We ran r²SCAN+rVV10 on Ba3TeSe2 in Immm, No. 71 and found that its nearest-neighbour Ba–Se distance is 3.29 Å and its nearest-neighbour Ba–Te distance is 3.38 Å.
We ran DFT (r2SCAN) on LaMgNiCd in Cmc2_1, No. 36 and found that its nearest-neighbour La–Ni distance is 2.62 Å, its nearest-neighbour Mg–Ni distance is 2.74 Å and its nearest-neighbour Ni–Cd distance is 2.75 Å.
When Hf3Ni2RhGa3 in P-62m, No. 189 is calculated with DFT (r2SCAN), the nearest-neighbour Ni–Ga distance is 2.55 Å, the nearest-neighbour Rh–Ga distance is 2.55 Å and the nearest-neighbour Hf–Ni distance is 2.71 Å.
When BaYFe2O5 in Pmma is calculated with r²SCAN+U, the nearest-neighbour Fe–O distance is 1.89 Å, the nearest-neighbour Y–O distance is 2.39 Å and the nearest-neighbour Ba–O distance is 2.79 Å.
When La4CuNiO8 in C2/m, No. 12 is calculated with r²SCAN+U, the nearest-neighbour Cu–O distance is 1.88 Å, the nearest-neighbour Ni–O distance is 1.92 Å and the nearest-neighbour La–O distance is 2.28 Å.
When Ac2NiNpO8 in P-1, No. 2 is calculated with r²SCAN+U, the nearest-neighbour Ni–O distance is 1.78 Å, the nearest-neighbour Np–O distance is 1.88 Å and the nearest-neighbour Ac–O distance is 2.47 Å.
When Cs2Hg3F8 in C2/m, No. 12 is calculated with DFT (r2SCAN), the nearest-neighbour Hg–F distance is 2.28 Å and the nearest-neighbour Cs–F distance is 2.91 Å.
When Pd6CuZn in P4/mmm, No. 123 is calculated with DFT (r2SCAN), the nearest-neighbour Pd–Cu distance is 2.71 Å, the first-neighbor distance r(Pd–Pd) is 2.71 Å and the nearest-neighbour Pd–Zn distance is 2.73 Å.
When Nd2Fe17N3 in R-3m, No. 166 is calculated with DFT (r2SCAN), the nearest-neighbour Fe–N distance is 1.91 Å, the first-neighbor distance r(Fe–Fe) is 2.39 Å and the nearest-neighbour Nd–N distance is 2.54 Å.
When MgCdTeSe in Cc is calculated with r²SCAN+rVV10, the nearest-neighbour Mg–Se distance is 2.57 Å, the nearest-neighbour Cd–Se distance is 2.66 Å and the nearest-neighbour Mg–Te distance is 2.78 Å.
We ran r²SCAN+rVV10 on Pb7TeBr12 in R-3 and found that its nearest-neighbour Pb–Br distance is 3.01 Å and its nearest-neighbour Pb–Te distance is 3.21 Å.
When K4Sr2TiAs4 in Cc, No. 9 is calculated with r²SCAN+rVV10, the nearest-neighbour Ti–As distance is 2.46 Å, the nearest-neighbour Sr–As distance is 3.13 Å and the nearest-neighbour K–As distance is 3.20 Å.
When NaLiMoBr6 in P-31c is calculated with r²SCAN+U+rVV10, the nearest-neighbour Mo–Br distance is 2.56 Å, the nearest-neighbour Li–Br distance is 2.69 Å and the nearest-neighbour Na–Br distance is 2.91 Å.
We ran DFT (r2SCAN) on Ni12ZnIn3 in P4/mmm, No. 123 and found that its first-neighbor distance r(Ni–Ni) is 2.47 Å, its nearest-neighbour Ni–Zn distance is 2.47 Å and its nearest-neighbour Ni–In distance is 2.60 Å.
When Ta2VSb in Ama2, No. 40 is calculated with DFT (r2SCAN), the nearest-neighbour Ta–V distance is 2.56 Å, the first-neighbor distance r(Ta–Ta) is 2.61 Å and the nearest-neighbour V–Sb distance is 2.83 Å.
We ran DFT (r2SCAN) on NbMnPt6 in P4/mmm, No. 123 and found that its nearest-neighbour Nb–Pt distance is 2.77 Å, its first-neighbor distance r(Pt–Pt) is 2.77 Å and its nearest-neighbour Mn–Pt distance is 2.80 Å.
We ran DFT (r2SCAN) on LaRh2As2 in I4/mmm, No. 139 and found that its nearest-neighbour Rh–As distance is 2.46 Å and its nearest-neighbour La–As distance is 3.24 Å.
We ran DFT (r2SCAN) on Sr3GaAl3 in C2/m, No. 12 and found that its nearest-neighbour Ga–Al distance is 2.64 Å, its first-neighbor distance r(Al–Al) is 2.77 Å, its nearest-neighbour Sr–Ga distance is 3.30 Å and its nearest-neighbour Sr–Al distance is 3.37 Å.
When Ba2NiP3 in P2_1/c, No. 14 is calculated with DFT (r2SCAN), the first-neighbor distance r(P–P) is 2.17 Å, the nearest-neighbour Ni–P distance is 2.18 Å and the nearest-neighbour Ba–P distance is 3.23 Å.
When La8InAl7O24 in Pm-3m, No. 221 is calculated with DFT (r2SCAN), the nearest-neighbour Al–O distance is 1.79 Å, the nearest-neighbour In–O distance is 2.04 Å and the nearest-neighbour La–O distance is 2.68 Å.
We ran r²SCAN+rVV10 on Eu2SAt2 in R-3m, No. 166 and found that its nearest-neighbour Eu–S distance is 2.99 Å and its nearest-neighbour Eu–At distance is 3.28 Å.
We ran DFT (r2SCAN) on HfZrO in P3m1, No. 156 and found that its nearest-neighbour Hf–O distance is 2.30 Å and its nearest-neighbour Zr–O distance is 2.34 Å.
We ran DFT (r2SCAN) on Y2Ni2Cu in Immm, No. 71 and found that its first-neighbor distance r(Ni–Ni) is 2.46 Å, its nearest-neighbour Ni–Cu distance is 2.51 Å and its nearest-neighbour Y–Ni distance is 2.79 Å.
When Zr4TiBi in C2/c, No. 15 is calculated with DFT (r2SCAN), the nearest-neighbour Zr–Ti distance is 2.84 Å and the nearest-neighbour Zr–Bi distance is 3.04 Å.